Simulation summary

Within r2SCAN+rVV10 with HSE06 band edges, a H interstitial defect (H_i) in In3AsSe6 (P-1) (in the growth that favours it most) is found to have an E_form (E_F at midgap) of 1.04 eV.
An Y self-interstitial (Y_i) in Y4GeTe4 (C2/m) (in the growth that favours it most) was studied in r2SCAN+rVV10 with HSE06 band edges (remark: further charges may be stable; Its formation energy is below zero at every Fermi level, so either the crystal takes up this defect in bulk, or a competing phase that would limit it isn't listed), where its E_form (E_F at midgap) equals -0.83 eV.
A Si-on-B substitution (Si_B) in CoBO3 (R-3c) (in equilibrium with the phases into which the crystal would decompose) was studied in r2SCAN with HSE06 band edges, where its E_form (E_F at midgap) equals 1.87 eV.
Within r2SCAN with HSE06 band edges, a S antisite on the Si site (S_Si) in GeSiS4 (I-4) (in the growth that favours it most) is found to have an E_form (E_F at midgap) of 2.48 eV.
Interstitial H in CaBi2Ta2O9 (Cmc21) (in the growth that favours it most) was studied in r2SCAN with HSE06 band edges, where its E_form (E_F at midgap) equals 0.22 eV.
A missing S atom (V_S) in CdZn4Se4S (Imm2) (in the growth that favours it most) was studied in r2SCAN with HSE06 band edges (remark: further charges may be stable), where its E_form (E_F at midgap) equals 1.17 eV.
Within r2SCAN with HSE06 band edges, a Sr antisite on the Mg site (Sr_Mg) in SrMgB2O5 (P21/c) (in the growth that favours it most) (remark: further charges may be stable) is found to have an E_form (E_F at midgap) of 1.99 eV.
Within r2SCAN with HSE06 band edges, a missing O atom (V_O) in orthorhombic antiperovskite Ca3SiO (Pnma) (in the growth that favours it most) (remark: further charges may be stable) is found to have an E_form (E_F at midgap) of 0.79 eV.
Within r2SCAN with HSE06 band edges, a missing In atom (V_In) in InGaN2 (I-42d) (in equilibrium with the phases into which the crystal would decompose) (remark: further charges may be stable) is found to have an E_form (E_F at midgap) of 5.87 eV.
A Te self-interstitial (Te_i) in MgBe2Te3 (Cc) (in the growth that favours it most) was studied in r2SCAN+rVV10 with HSE06 band edges, where its E_form (E_F at midgap) equals 2.90 eV.
Within r2SCAN with HSE06 band edges, interstitial O in Sc6WO12 (R-3) (in the growth that favours it most) is found to have an E_form (E_F at midgap) of 2.03 eV.
Sr on Ag's site in AgTaS3 (Cmcm) (in the growth that favours it most) was studied in r2SCAN with HSE06 band edges, where its E_form (E_F at midgap) equals 1.32 eV.
Within r2SCAN with HSE06 band edges, Ga on Ag's site in Ag2GaBO4 (I-4) (site 2a at 0 0 0, in equilibrium with the phases into which the crystal would decompose) (remark: further charges may be stable) is found to have an E_form (E_F at midgap) of 2.58 eV.
Within r2SCAN with HSE06 band edges, a Ga-on-Ge substitution (Ga_Ge) in Ge7Si25 (P1) (site 1a at 1.0 0.99 0.25, in the growth that favours it most) is found to have an E_form (E_F at midgap) of 0.28 eV.
A missing As atom (V_As) in chalcopyrite Ga2AsP (I-42d) (in the growth that favours it most) was studied in r2SCAN with HSE06 band edges (remark: further charges may be stable), where its E_form (E_F at midgap) equals 2.76 eV.
Within r2SCAN with HSE06 band edges, P on N's site in w-BN (P63mc) (in the growth that favours it most) is found to have an E_form (E_F at midgap) of 5.58 eV.